According to r²SCAN with spin–orbit coupling, holes in the valence band of Ba₃MoO₆ (C2/m, No. 12) has a highest power factor over relaxation time (with a coefficient of at least 100 microvolt per K, 300 K) of 5.7 ×10¹⁰ W/(m K² s).
At the r²SCAN with spin–orbit coupling level, holes in the valence band of BO₃Y (Cmcm, No. 63) shows a highest power factor over relaxation time (300 K) of 19 ×10¹⁰ W/(m K² s), a highest power factor over relaxation time (600 K) of 31 ×10¹⁰ W/(m K² s) and a highest power factor over relaxation time (900 K) of 35 ×10¹⁰ W/(m K² s).
At the HSE06 hybrid DFT level, conduction electrons in AuO₆Sm₃ (P1̄, No. 2) shows a highest power factor over relaxation time (300 K) of 9.8 ×10¹⁰ W/(m K² s), a highest power factor over relaxation time (600 K) of 18 ×10¹⁰ W/(m K² s) and a highest power factor over relaxation time (900 K) of 24 ×10¹⁰ W/(m K² s).
According to HSE06 with spin–orbit coupling, holes in Cd4SeS3 (Pmn21) has a highest power factor over relaxation time (300 K) of 8.7 ×10¹⁰ W/(m K² s), a highest power factor over relaxation time (600 K) of 26 ×10¹⁰ W/(m K² s) and a highest power factor over relaxation time (900 K) of 42 ×10¹⁰ W/(m K² s).